{"formula": "Ba2CaYSe4", "sg": "P2/m, monoclinic", "xc": "r²SCAN+rVV10", "Ca-site Vzz [×10²¹ V/m²]": 0.62, "quadrupole asymmetry parameter for calcium": 0.15, "magnitude of e²qQ/h at the Ca site [MHz]": 0.609, "highest-frequency Ca NQR line [MHz]": 0.130, "Y-site Vzz [×10²¹ V/m²]": 1.29, "quadrupole asymmetry parameter for yttrium": 0.70}
{"formula": "Ga2BP3", "sg": "P3m1, trigonal", "xc": "revTPSS", "direction-averaged hole mass mh (harmonic mean) [m0]": 0.247}
{"formula": "potassium tetrathioantimonate (K3SbS4)", "sg": "I-43m, cubic", "xc": "r²SCAN+rVV10", "electron DOS effective mass [m0]": 0.84, "CB effective density of states at 300 K [cm⁻³]": 1.9e+19, "energy difference between the first and second conduction bands [eV]": 1.84, "effective hole mass [m0]": 2.0, "effective hole mass for density of states calculations [m0]": 3.9, "effective density of states in the valence band at 300 K [cm⁻³]": 1.9e+20}
{"formula": "HgCd3Se4", "sg": "Pmn21, orthorhombic", "case": "selenium vacancy (V_Se), at (0, 0.83, 0.13), Wyckoff 2a", "xc": "DD-RSH-CAM", "remark": "further charges may be stable", "ε(2+/0) − Ev [eV]": 1.11, "Ec − ε(2+/0) [eV]": 0.45}
{"formula": "Sc4Se3SCl4", "sg": "Fmm2, orthorhombic", "case": "(001)-plane biaxial strain: -2%", "xc": "HSE06+D3(BJ)", "average volume per atom [A^3/atom]": 22.6}
{"formula": "NiAgSn2", "sg": "P-3m1, trigonal", "xc": "r2SCAN", "DOS(EF) (with SOC) [per eV per atom]": 0.38}
{"formula": "CuSe2(010) (Pnnm) on top of RbO(011) (Immm)", "xc": "r²SCAN+rVV10", "shortest nearest-neighbor distance across the interface [Å]": 3.42, "interface dipole [eV]": 3.43}
{"formula": "Ga4Al", "sg": "P4/mmm", "xc": "r2SCAN", "color coordinate L*": 94, "a* coordinate in CIELAB color space": -2, "b* value": 6, "CIELAB chroma": 6}
{"formula": "C14H12FNO2", "sg": "Pc, monoclinic", "xc": "r²SCAN+rVV10", "n(N 2p) per atom summed over filled states": 3.6, "centroid of the occupied N 2p PDOS (E_VBM = 0) [eV]": -4.21, "n(F 2p) per atom summed over filled states": 5.3, "centroid of the occupied F 2p PDOS (E_VBM = 0) [eV]": -6.24}
{"formula": "Hf4CN3", "sg": "I4/mmm, tetragonal", "xc": "r2SCAN", "intrinsic resistivity at 300 K [μΩ·cm]": 13.9}
{"formula": "K2ZnSiO4", "sg": "Pca21, orthorhombic", "xc": "r2SCAN", "modulus of rigidity [GPa]": 31.7, "elastic modulus (E) [GPa]": 82.5, "Poisson coefficient": 0.30, "density [g/cm3]": 3.41, "bulk modulus of elasticity [GPa]": 68.9, "universal elastic anisotropy index": 1.1}
{"formula": "CsPOS2", "sg": "Immm", "xc": "r²SCAN+rVV10", "energy offset between the first and second valence bands [eV]": 0.04}